Calculated properties

At the DFT (r2SCAN) level, orthorhombic AlP$_2$O$_5$N (F222) shows a unit cell volume (Z = 8) of 1436 Å³.
At the PET-OMAD-S (machine-learned potential) level, cubic K$_3$CsI$_4$ (Pm-3m) shows a unit cell volume of 376.0 Å³ and a number of formula units Z of 1.
At the DFT (r2SCAN) level, rhombohedral SnRb$_2$TeO$_6$ (R3) shows a unit cell volume (hexagonal axes, 30 atoms) of 501.3 Å³.
At the HSE06+D3 level, C16H2Br2F10N4 (P-1) shows a unit cell volume of 433.1 Å³ and a number of atoms in the cell of 34.
At the hybrid DFT (HSE06) level, trigonal GaBAs$_2$ (P3m1) shows a unit cell volume of 72.13 Å³ and a number of atoms in the cell of 4.
According to DFT (r2SCAN), hexagonal Ga$_2$Ag$_3$Ba (P6/mmm) has a unit cell volume (6 atoms) of 132.5 Å³.
According to DFT (r2SCAN), rhombohedral AlBeCuO$_3$ (R3m) has a unit cell volume (hexagonal axes, Z = 3) of 158.6 Å³.
At the hybrid DFT (HSE06) level, orthorhombic CdMg$_2$O$_3$ (Immm) shows a unit cell volume (Z = 2) of 128.0 Å³.
At the DFT (r2SCAN) level, monoclinic Hg$_{10}$Au$_3$AgMg$_2$ (Cm) shows a unit cell volume (32 atoms) of 736.0 Å³ and a volume per atom of 23.00 Å³.
At the DFT (LDA) level, cubic GaMo$_2$Ti (Fm-3m) shows a unit cell volume of 233.8 Å³ and a number of formula units Z of 4.
At the DFT (PBE) level, rhombohedral SiTe (R3m) shows a unit cell volume (hexagonal axes) of 152.0 Å³, a number of atoms in the cell of 6 and a volume per atom of 25.34 Å³.
According to r2SCAN+rVV10, orthorhombic CsH$_2$SI (Pmma) has a unit cell volume of 327.0 Å³ and a number of atoms in the cell of 10.